hexagonal TaVGeC (P6_3mc, no. 186) was studied in r2SCAN, where its states at Fermi level with spin-orbit coupling equals 0.38 per eV per atom.

rhombohedral YIr3 (R-3m, no. 166) was studied in r2SCAN, where its states at Fermi level with spin-orbit coupling equals 0.88 per eV per atom and its cohesive energy with spin-orbit coupling equals 6.46 eV/atom.

Within r2SCAN, monoclinic La4IrAu (P2_1/m, no. 11) is found to have a states at Fermi level with spin-orbit coupling of 1.07 per eV per atom.

tetragonal ThRhSi3 (I4mm, no. 107) was studied in r2SCAN, where its states at Fermi level with spin-orbit coupling equals 0.31 per eV per atom.

Within r²SCAN+rVV10, tetragonal Y4Sb2Te (I-42d, no. 122) is found to have a states at Fermi level with spin-orbit coupling of 0.71 per eV per atom.

Within r²SCAN+rVV10, tetragonal SnBi (I-4m2, no. 119) is found to have a states at Fermi level with spin-orbit coupling of 0.48 per eV per atom.

Within r2SCAN, orthorhombic Li2PdPb2 (Fddd, no. 70) is found to have a states at Fermi level with spin-orbit coupling of 0.37 per eV per atom.

Within r2SCAN, TaRe3Be8 (P3m1) is found to have a states at Fermi level with spin-orbit coupling of 0.23 per eV per atom.

cubic La6Pb2C (Fm-3m, no. 225) was studied in r2SCAN, where its states at Fermi level with spin-orbit coupling equals 0.67 per eV per atom.

Within r2SCAN, tetragonal Li2AuSn2 (I4_1/amd, no. 141) is found to have a states at Fermi level with spin-orbit coupling of 0.27 per eV per atom.

Within r2SCAN, cubic Ac2TlIn (Fm-3m, no. 225) is found to have a states at Fermi level with spin-orbit coupling of 0.69 per eV per atom.

tetragonal Ba2BiO4 (I4/mmm, no. 139) was studied in r2SCAN, where its states at Fermi level with spin-orbit coupling equals 0.11 per eV per atom.

Sr2Pd3CuSn4 (P-4m2) was studied in r2SCAN, where its states at Fermi level with spin-orbit coupling equals 0.44 per eV per atom.

Within r2SCAN, tetragonal Y2MnPt3Ge4 (P-4m2, no. 115) is found to have a states at Fermi level with spin-orbit coupling of 0.30 per eV per atom.

Within r2SCAN, tetragonal LaAuZn3 (I4mm, no. 107) is found to have a states at Fermi level with spin-orbit coupling of 0.71 per eV per atom.

Within r2SCAN, monoclinic Hf5TiN6 (C2/m, no. 12) is found to have a states at Fermi level with spin-orbit coupling of 0.32 per eV per atom and a cohesive energy with spin-orbit coupling of 7.17 eV/atom.

monoclinic La2IrAu (P2_1/m, no. 11) was studied in r2SCAN, where its states at Fermi level with spin-orbit coupling equals 0.65 per eV per atom.

Within r2SCAN, monoclinic Li3Ce2ThSe6 (C2/m, no. 12) is found to have a states at Fermi level with spin-orbit coupling of 0.57 per eV per atom.

cubic UCr2Al20 (Fd-3m, no. 227) was studied in r2SCAN, where its states at Fermi level with spin-orbit coupling equals 0.45 per eV per atom.

monoclinic Sc6IrAl3 (P2_1/m, no. 11) was studied in r2SCAN, where its states at Fermi level with spin-orbit coupling equals 0.59 per eV per atom and its cohesive energy with spin-orbit coupling equals 4.65 eV/atom.

Hf2Fe5GeB2 (P4/mbm) was studied in r2SCAN, where its states at Fermi level with spin-orbit coupling equals 0.45 per eV per atom.

orthorhombic LaIr2Al5 (Immm, no. 71) was studied in r2SCAN, where its states at Fermi level with spin-orbit coupling equals 0.40 per eV per atom and its cohesive energy with spin-orbit coupling equals 5.18 eV/atom.

Within r2SCAN, tetragonal HfCu (P4mm, no. 99) is found to have a states at Fermi level with spin-orbit coupling of 0.56 per eV per atom and a cohesive energy with spin-orbit coupling of 5.09 eV/atom.

rhombohedral Sc3RhPt3 (R-3, no. 148) was studied in r2SCAN, where its states at Fermi level with spin-orbit coupling equals 0.50 per eV per atom and its cohesive energy with spin-orbit coupling equals 5.83 eV/atom.